DFT results

Within r2SCAN+rVV10, Sr2CaAg3Bi4 [P-4m2] is found to have a states at Fermi level with spin-orbit coupling of 0.15 per eV per atom.

Within r²SCAN, Sc$_{4}$SbS$_{3}$ [P6$_{3}$/mmc, hexagonal] is found to have a states at Fermi level with spin-orbit coupling of 0.55 per eV per atom.

Within r²SCAN, Sc$_{5}$IrPd$_{4}$ [P4/mmm, tetragonal] is found to have a states at Fermi level with spin-orbit coupling of 0.56 per eV per atom.

Within r²SCAN, Ni3Ir [Pmmn] is found to have a states at Fermi level with spin-orbit coupling of 1.12 per eV per atom and a cohesive energy with spin-orbit coupling of 5.00 eV/atom.

Nb2W [Fmmm] was studied in r²SCAN, where its states at Fermi level with spin-orbit coupling equals 0.95 per eV per atom and its cohesive energy with spin-orbit coupling equals 6.78 eV/atom.

Within r2SCAN+rVV10, Cs$_{2}$U$_{2}$Te$_{5}$ [Cmce, orthorhombic] is found to have a states at Fermi level with spin-orbit coupling of 0.40 per eV per atom.

UCd2Rb2Se4 [#12] was studied in r2SCAN+rVV10, where its states at Fermi level with spin-orbit coupling equals 0.04 per eV per atom.

Within r2SCAN+rVV10, NH4AuBr3 [Pmc21] is found to have a states at Fermi level with spin-orbit coupling of 0.06 per eV per atom.

InGa7Sn2 [Cmmm] was studied in r²SCAN, where its states at Fermi level with spin-orbit coupling equals 0.35 per eV per atom.

Within r²SCAN, Y4Rh2IrGa [P4/mmm] is found to have a states at Fermi level with spin-orbit coupling of 0.57 per eV per atom.

LiAg$_{2}$NpSe$_{4}$ [P2/m, monoclinic] was studied in r²SCAN, where its states at Fermi level with spin-orbit coupling equals 0.37 per eV per atom.

U$_{2}$O$_{2}$Cl$_{5}$ [Cmmm, orthorhombic] was studied in r²SCAN, where its states at Fermi level with spin-orbit coupling equals 0.45 per eV per atom.

Mn$_{2}$Pd$_{9}$Au [P4/mmm, tetragonal] was studied in r²SCAN, where its states at Fermi level with spin-orbit coupling equals 0.84 per eV per atom.

Ba$_{2}$AgZn$_{3}$Bi$_{4}$ [P$\bar{4}$m2, tetragonal] was studied in r2SCAN+rVV10, where its states at Fermi level with spin-orbit coupling equals 0.32 per eV per atom.

CaAu$_{5}$Ga [I$\bar{4}$m2, tetragonal] was studied in r²SCAN, where its states at Fermi level with spin-orbit coupling equals 0.33 per eV per atom.

Within r²SCAN, V$_{4}$WMo$_{4}$ [I4/mmm, tetragonal] is found to have a states at Fermi level with spin-orbit coupling of 0.66 per eV per atom.

Hf$_{2}$Pd$_{2}$Au [Cmcm, orthorhombic] was studied in r²SCAN, where its states at Fermi level with spin-orbit coupling equals 0.50 per eV per atom.

Ti$_{12}$Ga$_{3}$Sb [Pmmm, orthorhombic] was studied in r²SCAN, where its states at Fermi level with spin-orbit coupling equals 0.97 per eV per atom.

Within r²SCAN, Ba$_{2}$Pt$_{2}$Ga [C2/c, monoclinic] is found to have a states at Fermi level with spin-orbit coupling of 0.18 per eV per atom.

Within r2SCAN+rVV10, Y$_{5}$CoBi$_{2}$ [Pnma, orthorhombic] is found to have a states at Fermi level with spin-orbit coupling of 0.52 per eV per atom.

Within r²SCAN, Ag2Au3 [C2/m] is found to have a states at Fermi level with spin-orbit coupling of 0.25 per eV per atom.

Within r2SCAN+rVV10, ordered HgTe$_{0.5}$Se$_{0.25}$S$_{0.25}$ [I$\bar{4}$2m, tetragonal] is found to have a states at Fermi level with spin-orbit coupling of 0.00 per eV per atom.

Within r²SCAN, hexagonal close-packed Ir is found to have a states at Fermi level with spin-orbit coupling of 1.12 per eV per atom and a cohesive energy with spin-orbit coupling of 6.30 eV/atom. Measurements on Ir (fcc, Fm-3m) find a cohesive energy of 6.93 eV per atom (0 K).

Within r²SCAN, CaHfRu$_{6}$B$_{4}$ [Pmmm, orthorhombic] is found to have a states at Fermi level with spin-orbit coupling of 0.58 per eV per atom and a cohesive energy with spin-orbit coupling of 6.20 eV/atom.

Cr4RhIr [F-43m] was studied in r²SCAN, where its states at Fermi level with spin-orbit coupling equals 0.55 per eV per atom and its cohesive energy with spin-orbit coupling equals 4.18 eV/atom.

Pt$_{5}$As [C2/m, monoclinic] was studied in r²SCAN, where its states at Fermi level with spin-orbit coupling equals 0.63 per eV per atom.

Within r2SCAN+rVV10, Th$_{2}$Ga$_{2}$Te [R$\bar{3}$m, rhombohedral] is found to have a states at Fermi level with spin-orbit coupling of 0.44 per eV per atom.

Within r2SCAN+rVV10, NiInTe$_{2}$ [I$\bar{4}$2d, tetragonal] is found to have a states at Fermi level with spin-orbit coupling of 0.55 per eV per atom.

Within r²SCAN, UAl$_{3}$C$_{3}$ [P6$_{3}$/mmc, hexagonal] is found to have a states at Fermi level with spin-orbit coupling of 0.21 per eV per atom.

Y$_{3}$IrAl$_{3}$SnSi [P$\bar{6}$, hexagonal] was studied in r²SCAN, where its states at Fermi level with spin-orbit coupling equals 0.25 per eV per atom.

Within r²SCAN, ZrPtGa [P$\bar{6}$2m, hexagonal] is found to have a states at Fermi level with spin-orbit coupling of 0.23 per eV per atom.

HfNi$_{9}$Zn$_{2}$ [P4/mmm, tetragonal] was studied in r²SCAN, where its states at Fermi level with spin-orbit coupling equals 0.60 per eV per atom and its cohesive energy with spin-orbit coupling equals 4.40 eV/atom.